DFT results

Li4Ge3SiO10 in P1; r²SCAN; electric field gradient V<sub>zz</sub> at Si -3.75 ×10²¹ V/m²; η<sub>Q</sub>(Si) 0.29
rhombohedral Y<sub>2</sub>CTe in R3m; r²SCAN; electric field gradient V<sub>zz</sub> at C 0.24 ×10²¹ V/m²; η<sub>Q</sub>(C) 0.00; electric field gradient V<sub>zz</sub> at Te 10.6 ×10²¹ V/m²; η<sub>Q</sub>(Te) 0.00
rhombohedral Rh<sub>2</sub>(SO<sub>4</sub>)<sub>3</sub> in R-3; r²SCAN; electric field gradient V<sub>zz</sub> at S 1.38 ×10²¹ V/m²; η<sub>Q</sub>(S) 0.15; absolute value of eQV_zz/h at the sulfur nucleus 2.32 MHz; highest S NQR frequency 1.16 MHz
CaSnO3 in Cmcm; r²SCAN; electric field gradient V<sub>zz</sub> at Ca -1.03 ×10²¹ V/m²; η<sub>Q</sub>(Ca) 0.90; absolute value of eQV_zz/h at the calcium nucleus 1.01 MHz; highest Ca NQR frequency 0.199 MHz; electric field gradient V<sub>zz</sub> at Sn 5.72 ×10²¹ V/m²; η<sub>Q</sub>(Sn) 0.34
cubic Mo<sub>2</sub>Fe<sub>21</sub>B<sub>6</sub> in Fm-3m; r²SCAN; electric field gradient V<sub>zz</sub> at Mo 0.00 ×10²¹ V/m²; electric field gradient V<sub>zz</sub> at B 0.35 ×10²¹ V/m²; η<sub>Q</sub>(B) 0.00; absolute value of eQV_zz/h at the boron nucleus 0.348 MHz; highest B NQR frequency 0.174 MHz
ScAgGa2 in P4/mmm; r²SCAN; electric field gradient V<sub>zz</sub> at Sc -0.16 ×10²¹ V/m²; η<sub>Q</sub>(Sc) 0.00; absolute value of eQV_zz/h at the scandium nucleus 0.862 MHz; highest Sc NQR frequency 0.185 MHz; electric field gradient V<sub>zz</sub> at Ag 0.49 ×10²¹ V/m²; η<sub>Q</sub>(Ag) 0.00
orthorhombic Hf<sub>3</sub>ZrCo in Cmmm; r²SCAN; electric field gradient V<sub>zz</sub> at Zr -5.10 ×10²¹ V/m²; η<sub>Q</sub>(Zr) 0.07; absolute value of eQV_zz/h at the zirconium nucleus 21.7 MHz; highest Zr NQR frequency 6.51 MHz; electric field gradient V<sub>zz</sub> at Co -4.17 ×10²¹ V/m²; η<sub>Q</sub>(Co) 0.23
SrCr2PaO8 in I-4m2; r2SCAN+U; electric field gradient V<sub>zz</sub> at Sr 2.96 ×10²¹ V/m²; η<sub>Q</sub>(Sr) 0.00; absolute value of eQV_zz/h at the strontium nucleus 21.8 MHz; highest Sr NQR frequency 3.64 MHz
monoclinic KPb<sub>2</sub>MoF<sub>8</sub> in P2/m; r2SCAN+U; electric field gradient V<sub>zz</sub> at Mo -3.69 ×10²¹ V/m²; η<sub>Q</sub>(Mo) 0.71; absolute value of eQV_zz/h at the molybdenum nucleus 1.96 MHz; highest Mo NQR frequency 0.545 MHz
orthorhombic NaInTe in Cmcm; r2SCAN+rVV10; electric field gradient V<sub>zz</sub> at Na 0.20 ×10²¹ V/m²; η<sub>Q</sub>(Na) 0.67; absolute value of eQV_zz/h at the sodium nucleus 0.503 MHz; highest Na NQR frequency 0.269 MHz; electric field gradient V<sub>zz</sub> at In -19.4 ×10²¹ V/m²; η<sub>Q</sub>(In) 0.72
monoclinic Zr<sub>4</sub>NS<sub>5</sub> in C2/m; r²SCAN; electric field gradient V<sub>zz</sub> at N -0.96 ×10²¹ V/m²; η<sub>Q</sub>(N) 0.36; absolute value of eQV_zz/h at the nitrogen nucleus 0.476 MHz; highest N NQR frequency 0.399 MHz
orthorhombic KCaInSe<sub>3</sub> in Cmcm; r2SCAN+rVV10; electric field gradient V<sub>zz</sub> at K 0.48 ×10²¹ V/m²; η<sub>Q</sub>(K) 0.13; absolute value of eQV_zz/h at the potassium nucleus 0.706 MHz; highest K NQR frequency 0.354 MHz; electric field gradient V<sub>zz</sub> at Ca 2.16 ×10²¹ V/m²; η<sub>Q</sub>(Ca) 0.02
BaCuP in I41md; r²SCAN; electric field gradient V<sub>zz</sub> at Ba -9.26 ×10²¹ V/m²; η<sub>Q</sub>(Ba) 0.20; absolute value of eQV_zz/h at the barium nucleus 52.8 MHz; highest Ba NQR frequency 26.6 MHz; electric field gradient V<sub>zz</sub> at Cu 12.4 ×10²¹ V/m²; η<sub>Q</sub>(Cu) 0.11
tetragonal ZrAu in P4/nmm; r²SCAN; electric field gradient V<sub>zz</sub> at Zr 4.69 ×10²¹ V/m²; η<sub>Q</sub>(Zr) 0.00; absolute value of eQV_zz/h at the zirconium nucleus 20.0 MHz; highest Zr NQR frequency 5.99 MHz
orthorhombic Pt<sub>3</sub>Ga<sub>2</sub>As in Cmcm; r²SCAN; electric field gradient V<sub>zz</sub> at Ga -3.99 ×10²¹ V/m²; η<sub>Q</sub>(Ga) 0.60; absolute value of eQV_zz/h at the gallium nucleus 16.5 MHz; highest Ga NQR frequency 8.72 MHz; electric field gradient V<sub>zz</sub> at As 3.56 ×10²¹ V/m²; η<sub>Q</sub>(As) 0.70
NaCuGa2Se4 in I-4; r²SCAN; electric field gradient V<sub>zz</sub> at Na 0.43 ×10²¹ V/m²; η<sub>Q</sub>(Na) 0.00; absolute value of eQV_zz/h at the sodium nucleus 1.09 MHz; highest Na NQR frequency 0.544 MHz; electric field gradient V<sub>zz</sub> at Cu 3.05 ×10²¹ V/m²; η<sub>Q</sub>(Cu) 0.00
Rb2WS4 in Pnma; r2SCAN+rVV10; electric field gradient V<sub>zz</sub> at W 2.80 ×10²¹ V/m²; η<sub>Q</sub>(W) 0.50
CaRhSn5 in P4/mmm; r²SCAN; electric field gradient V<sub>zz</sub> at Ca 1.07 ×10²¹ V/m²; η<sub>Q</sub>(Ca) 0.00; absolute value of eQV_zz/h at the calcium nucleus 1.06 MHz; highest Ca NQR frequency 0.226 MHz; electric field gradient V<sub>zz</sub> at Rh 2.31 ×10²¹ V/m²; η<sub>Q</sub>(Rh) 0.00
orthorhombic Hf<sub>2</sub>TiCu<sub>4</sub>Si<sub>4</sub> in Immm; r²SCAN; electric field gradient V<sub>zz</sub> at Hf 6.88 ×10²¹ V/m²; η<sub>Q</sub>(Hf) 0.68; absolute value of eQV_zz/h at the hafnium nucleus 561 MHz; highest Hf NQR frequency 114 MHz; electric field gradient V<sub>zz</sub> at Ti -1.56 ×10²¹ V/m²; η<sub>Q</sub>(Ti) 0.97
tetragonal Rh<sub>2</sub>ZnGa in P4/mmm; r²SCAN; electric field gradient V<sub>zz</sub> at Ga -1.01 ×10²¹ V/m²; η<sub>Q</sub>(Ga) 0.00; absolute value of eQV_zz/h at the gallium nucleus 4.19 MHz; highest Ga NQR frequency 2.10 MHz
orthorhombic SrPu<sub>2</sub>Se<sub>4</sub> in Cmcm; r2SCAN+rVV10; electric field gradient V<sub>zz</sub> at Sr 5.24 ×10²¹ V/m²; η<sub>Q</sub>(Sr) 0.37; absolute value of eQV_zz/h at the strontium nucleus 38.7 MHz; highest Sr NQR frequency 6.37 MHz
tetragonal Ni<sub>2</sub>RuZnC in P4/mmm; r²SCAN; electric field gradient V<sub>zz</sub> at Ni 4.48 ×10²¹ V/m²; η<sub>Q</sub>(Ni) 0.80; absolute value of eQV_zz/h at the nickel nucleus 17.5 MHz; highest Ni NQR frequency 9.66 MHz; electric field gradient V<sub>zz</sub> at Ru -6.40 ×10²¹ V/m²; η<sub>Q</sub>(Ru) 0.00
tetragonal Sr<sub>3</sub>Ca<sub>12</sub>La in P4/mmm; r²SCAN; electric field gradient V<sub>zz</sub> at La 2.73 ×10²¹ V/m²; η<sub>Q</sub>(La) 0.00; absolute value of eQV_zz/h at the lanthanum nucleus 13.6 MHz; highest La NQR frequency 2.91 MHz
monoclinic KHICl in Pm; r2SCAN+rVV10; electric field gradient V<sub>zz</sub> at K 1.16 ×10²¹ V/m²; η<sub>Q</sub>(K) 0.63; absolute value of eQV_zz/h at the potassium nucleus 1.70 MHz; highest K NQR frequency 0.903 MHz; electric field gradient V<sub>zz</sub> at H 1.55 ×10²¹ V/m²; η<sub>Q</sub>(H) 0.01